{"formula": "silver gold bromide (Ag₂AuBr₆)", "sg": "P2₁/c", "xc": "r2SCAN+rVV10", "bulk modulus [GPa]": 20}
{"formula": "rhombohedral MoLu₆O₁₂", "xc": "DFT (PBEsol)", "bulk modulus [GPa]": 160}
{"formula": "MnGeO", "sg": "Pmn2₁", "xc": "DFT (r2SCAN)", "bulk modulus [GPa]": 92}
{"formula": "LaTi2Pt2", "sg": "I4/mmm", "xc": "DFT (r2SCAN)", "bulk modulus [GPa]": 127}
{"formula": "W₅Ru₃ intermetallic", "sg": "Cmmm", "xc": "hybrid DFT (HSE06)", "bulk modulus [GPa]": 325}
{"formula": "alpha-manganese monoselenide", "sg": "Fm3̄m", "xc": "DFT (r2SCAN)", "bulk modulus [GPa]": 72}
{"formula": "lead pyrotantalate (Pb₂Ta₂O₇)", "sg": "P2/c", "xc": "DFT (r2SCAN)", "bulk modulus [GPa]": 118}
{"formula": "Ca₆AuIn₂ intermetallic", "sg": "P4₂/mnm", "xc": "DFT (r2SCAN)", "bulk modulus [GPa]": 31}
{"formula": "Co₂MnSn intermetallic", "sg": "Fm3̄m", "xc": "DFT (r2SCAN)", "bulk modulus [GPa]": 173}
{"formula": "scandium sulfide (Sc₃S₄)", "sg": "Cmmm", "xc": "DFT (r2SCAN)", "bulk modulus [GPa]": 78}
{"formula": "Sc₂Hf₂Zr₅ intermetallic", "sg": "C2/m", "xc": "DFT (r2SCAN)", "bulk modulus [GPa]": 82}
{"formula": "magnesium germanium nitride (MgGeN₂)", "sg": "P4̄m2", "xc": "r2SCAN+rVV10", "bulk modulus [GPa]": 172}